Calculated properties

crystal & space group & case & method & remark & result \\
\hline
tetragonal HfO2 & - & electron transport & HSE06 with spin–orbit coupling & - & thermopower at 900 K for a doping level of 1e+18 cm⁻³ -698 μV K⁻¹; thermopower at 900 K for a doping level of 1e+19 cm⁻³ -500 μV K⁻¹; thermopower at 900 K for a doping level of 1e+20 cm⁻³ -308 μV K⁻¹; thermopower at 900 K for a doping level of 1e+21 cm⁻³ -154 μV K⁻¹ \\
NaSi & C2/c & holes & r²SCAN with spin–orbit coupling & - & thermopower at 900 K for a doping level of 1e+18 cm⁻³ 719 μV K⁻¹; thermopower at 900 K for a doping level of 1e+19 cm⁻³ 522 μV K⁻¹; thermopower at 900 K for a doping level of 1e+20 cm⁻³ 325 μV K⁻¹; thermopower at 900 K for a doping level of 1e+21 cm⁻³ 135 μV K⁻¹ \\
Sr3LaP3 & P213 & holes & HSE06 with spin–orbit coupling & - & thermopower at 900 K for a doping level of 1e+18 cm⁻³ 620 μV K⁻¹; thermopower at 900 K for a doping level of 1e+19 cm⁻³ 423 μV K⁻¹; thermopower at 900 K for a doping level of 1e+20 cm⁻³ 233 μV K⁻¹; thermopower at 900 K for a doping level of 1e+21 cm⁻³ 71 μV K⁻¹ \\
SrBiO2Cl & #63 & free holes & HSE06 with spin–orbit coupling & - & thermopower at 900 K for a doping level of 1e+18 cm⁻³ 765 μV K⁻¹; thermopower at 900 K for a doping level of 1e+19 cm⁻³ 567 μV K⁻¹; thermopower at 900 K for a doping level of 1e+20 cm⁻³ 368 μV K⁻¹; thermopower at 900 K for a doping level of 1e+21 cm⁻³ 167 μV K⁻¹ \\
CaF2 & Fm-3m & holes & r²SCAN with spin–orbit coupling & - & thermopower at 900 K for a doping level of 1e+18 cm⁻³ 920 μV K⁻¹; thermopower at 900 K for a doping level of 1e+19 cm⁻³ 722 μV K⁻¹; thermopower at 900 K for a doping level of 1e+20 cm⁻³ 524 μV K⁻¹; thermopower at 900 K for a doping level of 1e+21 cm⁻³ 329 μV K⁻¹ \\
farringtonite Mg3(PO4)2 & P21/c & electrons & HSE06 with spin–orbit coupling & - & thermopower at 900 K for a doping level of 1e+18 cm⁻³ -548 μV K⁻¹; thermopower at 900 K for a doping level of 1e+19 cm⁻³ -351 μV K⁻¹; thermopower at 900 K for a doping level of 1e+20 cm⁻³ -167 μV K⁻¹ \\
MgAs2O6 & P-31m & electrons & HSE06 with spin–orbit coupling & - & thermopower at 900 K for a doping level of 1e+18 cm⁻³ -516 μV K⁻¹; thermopower at 900 K for a doping level of 1e+19 cm⁻³ -320 μV K⁻¹; thermopower at 900 K for a doping level of 1e+20 cm⁻³ -142 μV K⁻¹ \\
Ag3PSe4 & #121 & electron transport & HSE06 with spin–orbit coupling & - & thermopower at 900 K for a doping level of 1e+18 cm⁻³ -406 μV K⁻¹; thermopower at 900 K for a doping level of 1e+19 cm⁻³ -221 μV K⁻¹; thermopower at 900 K for a doping level of 1e+20 cm⁻³ -105 μV K⁻¹ \\
YRh3C & #221 & electron transport & HSE06 with spin–orbit coupling & - & thermopower at 900 K for a doping level of 1e+18 cm⁻³ -13 μV K⁻¹; thermopower at 900 K for a doping level of 1e+19 cm⁻³ -13 μV K⁻¹; thermopower at 900 K for a doping level of 1e+20 cm⁻³ -17 μV K⁻¹; thermopower at 900 K for a doping level of 1e+21 cm⁻³ -37 μV K⁻¹ \\
Si2Te & #63 & electron transport & r²SCAN with spin–orbit coupling & The undoped crystal's own electrons and holes change the coefficient by 10 μV/K or more up to 10²⁰ per cm³ at 300 K, up to 10²⁰ at 600 K and up to 10²¹ at 900 K, and the second set's often at heavier doping and lower temperature too. Those values, of which some even have their sign reversed, hang on the overlap, and on giving electrons and holes the same relaxation time. r2SCAN can close a real gap. HSE06 gives these bands a gap of 0.05 eV & thermopower at 900 K for a doping level of 1e+18 cm⁻³ -24 μV K⁻¹; thermopower at 900 K for a doping level of 1e+19 cm⁻³ -26 μV K⁻¹; thermopower at 900 K for a doping level of 1e+20 cm⁻³ -49 μV K⁻¹; thermopower at 900 K for a doping level of 1e+21 cm⁻³ -106 μV K⁻¹ \\